First-principles data

PET-MAD-S 1.6 (machine-learned potential) predicts that Fr2Se3 (space group Cmc21, No. 36) has a cell volume of 821.7 Å³ and a number of atoms in the cell of 20.

HSE06 predicts that Ba2La2O5 (space group Pnma, No. 62) has a unit-cell volume of 744.8 Å³, a number of atoms in the cell of 36 and a volume per atom of 20.69 Å³.

HSE06 gives HfMo4Ti3V6 (space group Cm, No. 8) a volume of the conventional unit cell of 420.6 Å³ and a number of formula units Z of 2.

r2SCAN+rVV10 gives GeMg4Pt4Sb3 (space group P-43m, No. 215) a cell volume V of 240.0 Å³ and a number of atoms in the cell of 12.